1. AlSiO glass (atomic ratio Al:Si:O = 25:12.5:62.5), H_O center: HSE06 (remark: this method missed its lab check; a learned potential made the glass; HSE06 spreads holes too much in silica) standard deviation over sites of the vertical level above valence band (charge 0 to +1) 0.21 eV
2. amorphous TeO2, Ni on Te's site: HSE06 (remark: this method missed its lab check; a learned potential made the glass; only 3 of 6 sites gave a value) standard deviation over sites of the vertical level above valence band (charge -3 to -2) 0.66 eV
3. HfO glass (atomic ratio Hf:O = 33.3:66.7), Cᵢ center: HSE06 (remark: this method missed its lab check; a learned potential made the glass; only 3 of 6 sites gave a value) standard deviation over sites of the vertical level above valence band (charge +2 to +1) 0.11 eV
4. amorphous InGaZnO4, Tl on In's site: HSE06 (remark: this method missed its lab check; a learned potential made the glass; only 3 of 6 sites gave a value) standard deviation over sites of the vertical level above valence band (charge +1 to 0) 0.46 eV
5. amorphous Si2N2O, Cd on Si's site: HSE06 (remark: this method missed its lab check in oxides; a learned potential made the glass; only 2 of 6 sites gave a value) standard deviation over sites of the vertical level above valence band (charge -2 to -1) 0.04 eV
6. TiO glass (atomic ratio Ti:O = 33.3:66.7), Rh_Ti center: HSE06 (remark: this method missed its lab check; a learned potential made the glass; only 2 of 6 sites gave a value) standard deviation over sites of the vertical level above valence band (charge -1 to -2) 0.09 eV, standard deviation over sites of the vertical level above valence band (charge -2 to -3) 0.16 eV
7. GeO glass (atomic ratio Ge:O = 33.3:66.7), Mn_Ge center: HSE06 (remark: this method missed its lab check; a learned potential made the glass; only 2 of 6 sites gave a value) standard deviation over sites of the vertical level above valence band (charge -1 to -2) 0.09 eV
8. YO glass (atomic ratio Y:O = 40:60), Au_Y center: HSE06 (remark: this method missed its lab check; a learned potential made the glass; only 2 of 6 sites gave a value) standard deviation over sites of the vertical level above valence band (charge 0 to +1) 0.23 eV